Computed values

CdZnGe2N4 (space group Pc)
functional: HSE06+D3
magnetic moment: 0.00 μB/formula unit

CdAlSbSe (space group R3m)
functional: r2SCANh
net moment: 0.00 μB/formula unit

SnGe3 (space group P-4m2)
functional: DFT-r2SCAN
net moment: 0.00 μB/formula unit

lanthanum titanium trioxide (space group P3m1)
functional: DFT-PBE
remark: another spin order may be lower
magnetic moment: 1.00 μB per formula unit

CeFe3Pd12 (space group R-3m)
functional: DFT-r2SCAN
total spin moment per formula unit: 13.22 μB

HoCd2 (space group P6/mmm)
functional: DFT-r2SCAN
remark: 4f moments left out
magnetic moment: 0.00 μB per formula unit

LaPd3Si (space group Imma)
functional: DFT-r2SCAN
magnetic moment: 0.00 μB/formula unit

MnI2O6 (space group P2_1)
functional: PBE+U
magnetic moment per formula unit: 0.00 μB

Ta2VBi (space group P-3m1)
functional: r2SCAN+rVV10
net magnetic moment: 0.00 μB/formula unit

Fe2Cr3O12 (space group P2_1/c)
functional: LDA+U
remark: not the ground state; doubtful: the cell isn't fully relaxed
magnetic moment: 10.00 μB/formula unit

CsMn3CdAs3 (space group P2221)
functional: DFT-r2SCAN
total magnetic moment: 0.00 μB per formula unit

YBiO4 (space group P2/c)
functional: DFT-r2SCAN
magnetic moment: 0.00 μB/formula unit

Mg2GdCu9 (space group P6_3/mmc)
functional: PBE+U
remark: other calculations of this phase find no net moment
total magnetic moment: 7.37 μB/formula unit

La2TiBiO6 (space group R3)
functional: DFT-PBE
remark: another spin order may be lower
total magnetic moment: 1.0 μB per formula unit

B2 FeCo
functional: PW91
net moment: 4.48 μB/formula unit

half-Heusler ScPtSb (space group F-43m)
functional: DFT-r2SCAN
total magnetic moment: 0.00 μB/formula unit

Pt2As3P (space group R-3)
functional: DFT-r2SCAN
magnetic moment: 0.00 μB/formula unit

Na7LuSeS (space group R-3m)
functional: DFT-r2SCAN
magnetic moment: 0.00 μB per formula unit

Gd3Fe2AlGe2 (space group Cmcm)
functional: PBE+U
remark: another spin order may be lower
magnetic moment: 18.82 μB per formula unit

Zn3Mo2O9 (space group P21/m)
functional: DFT-r2SCAN
net magnetic moment: 0.00 μB per formula unit

LiFe6PdN2 (space group P4_2/mmc)
functional: DFT-r2SCAN
magnetic moment per formula unit: 16.9 μB

β-MnO2 (space group P42/mnm)
functional: PW91
remark: not the ground state
total spin moment: 3.0 μB per formula unit

Ag4ZnP12 (space group P2_1)
functional: DFT-r2SCAN
magnetic moment: 0.00 μB per formula unit

Hf4Fe4Sn3Sb (space group P-43m)
functional: DFT-r2SCAN
magnetic moment: 6.92 μB/formula unit

VBr2Cl (space group Ama2)
functional: rVV10
remark: another spin order may be lower
net magnetic moment: 2.0 μB per formula unit

YZr2Te3 (space group Cm)
functional: r2SCAN+rVV10
remark: the magnetic order is undecided
net magnetic moment: 0.74 μB per formula unit

KNaSi2 (space group C2/c)
functional: DFT-r2SCAN
magnetic moment per formula unit: 0.00 μB

ZnWN2 (space group P6_3/mmc)
functional: DFT-HSE06
net magnetic moment per f.u.: 0.00 μB

chalcopyrite BeGeAs2
functional: DFT-HSE06
net moment per formula unit: 0.00 μB

MnFePtNi9 (space group P3m1)
functional: DFT-PBEsol
remark: another spin order may be lower
magnetic moment per formula unit: 12.23 μB

PbRuO3 (space group Pm-3m)
functional: DFT-PBEsol
remark: another spin order may be lower
magnetic moment: 1.22 μB per formula unit

Rb3BiSe3 (space group P2_13)
functional: r2SCAN+rVV10
net moment per formula unit: 0.00 μB